DFT results

When a (011) slab of Y₂Mo₄O₁₅ [No. 14] (O-terminated, with 2 O beneath, from the bulk band edges) is calculated with r2SCAN, the VBM depth below vacuum is 8.14 eV. We ran r2SCAN+rVV10 on a-Si₀.₉₂₄C₀.₀₇₆:H (8 at.% H, density 2.114 g/cm³) (remark: a learned potential made the glass; this method failed its lab check; its conductivities tend to be low) and found that its 600 K thermal conductivity by the Allen-Feldman (AF) method is 0.687 W/m·K. When CH₅MnO₄P [No. 62] is calculated with r2SCAN+rVV10, the largest sphere-integrated spin magnetic moment is 4.18 Bohr magnetons and the ΔE (lowest non-altermagnetic order minus lowest altermagnetic order) is 0.0 meV per magnetic atom. We ran r2SCAN+rVV10 on Sc₄C₂F₃ [No. 164] and found that its theoretical bandgap energy is 0.00 eV. We ran HSE06 with spin–orbit coupling on the MgS₁₋ₓTeₓ (x = 0.25)/HgₓCd₁₋ₓS (x = 0.0625) interface on a (001) InP substrate and found that its CBO (Hg₀.₀₆₂₅Cd₀.₉₃₇₅S relative to MgS₀.₇₅Te₀.₂₅) is -1.444 eV, its VBO (MgS₀.₇₅Te₀.₂₅ relative to Hg₀.₀₆₂₅Cd₀.₉₃₇₅S) is 0.317 eV, its theoretical energy gap of MgS₀.₇₅Te₀.₂₅ is 3.087 eV and its theoretical energy gap of Hg₀.₀₆₂₅Cd₀.₉₃₇₅S is 1.961 eV. We ran SevenNet-0 (machine-learned potential) on Co₂Ni₃Ag [No. 123] (-1.5% (001) biaxial strain) and found that its elastic strain energy is 3.211 meV/atom and its average in-plane stress (tensile positive) is -2.966 GPa. We ran PBEsol on iridium on the iron site (IrFe) in L12 Fe₃Ge (1/24 substitution) and found that its electronic density of states near the Fermi level (within about 0.4 eV) is 0.913 states/eV per atom, its spin polarization near the Fermi level is -53.36 % and its maximum local spin moment is 2.225 Bohr magnetons. When diffusion of the F_O-V_O complex in hexagonal lanthana (charge state +1) is calculated with RPA+ on HSE06's orbitals (remark: At the highest saddle the closed shell isn't the lowest electronic state; In r2SCAN a state with 2 unpaired electrons is lower at the lowest form or the saddle, and no path was calculated in it; this method missed its lab check), the migration energy barrier Em within the (0 0 1) plane is 1.95 eV. When ScNb₂Rh₉ [No. 123] is calculated with r2SCAN, the Sc 3d partial density of states at the Fermi level per eV per Sc atom is 0.33, the Nb 4d partial density of states at the Fermi level per eV per Nb atom is 0.43 and the Rh 4d partial density of states at the Fermi level per eV per Rh atom is 0.56. We ran SevenNet-l3i5 (machine-learned potential) on HgTaNi₂ [No. 123] and found that its c44 is 31.92 GPa, its Poisson's ratio (Voigt–Reuss–Hill average) is 0.394, its longitudinal sound velocity vl (polycrystalline) is 3.572 km s⁻¹, its vt (polycrystal) is 1.493 km s⁻¹ and its elastic Debye temperature θD is 202.4 K. We ran HSE06 on CsRhS₂ [No. 166] and found that its theoretical minimum direct band gap is 2.30 eV and its theoretical fundamental gap including spin–orbit effects is 2.13 eV. When HgCr2(P2O7)2 [P-1] is calculated with r2SCAN+U shifted to the HSE06 gap, the direct optical absorption onset E_onset at 1 μm⁻¹ is 3.88 eV, the theoretical E_onset − Eg is 0.60 eV, the direct optical absorption onset E_onset at 10 μm⁻¹ is 5.80 eV, the α at 589 nm (direct transitions only) is 0.00 per μm and the ideal solar cell efficiency for a 0.5 μm thick absorber with direct absorption only is 0.4 %.